crystal, symmetry, case, method, remark, calculated band gap [eV], measured
SnSi2Ge2, Cm, -, HSE06, -, 0.8, -
Sr2Ni3F10, C2/m, -, r2SCAN+U, -, 5.1, -
Rb3Ho2SbTe6, #12, -, HSE06, 4f levels left out, 2.5, -
Au3Ag2In2(110) surface, #12, slab thickness = 7.6 Å, PBEsol, -, 0.0, -
C7H8S, #4, -, HSE06+D3, -, 4.8, -
NaBi(CO3)2, #15, -, HSE06, -, 5.5, -
Tl2PtCl6, Fm-3m, "(111) surface, 5.6 Å film", HSE06, -, 3.2, -
α-tin telluride, -, -, LDA, -, 0.2, "SnTe (NaCl type, Fm-3m): band gap 0.18 eV (300 K)"
Sr2MgZn2, #15, -, r2SCAN, -, 0.0, -
BaCaMnTe3, #62, -, r2SCAN+rVV10, -, 1.4, -
Bi4SeS5, #12, -, GW (G0W0@r2SCAN), -, 1.0, -
CdN6, P21/c, -, HSE06+D3(BJ), -, 4.2, -
Rb2CaThSe4, #10, -, HSE06, -, 2.8, -
FeCoGe4, Cmmm, -, HSE06, -, 0.0, -
PbSiS2Se2, #5, -, DD-PBE0, -, 1.3, -
Cs5AuO2S, P4/mmm, -, evGW0@PBEsol, -, 2.5, -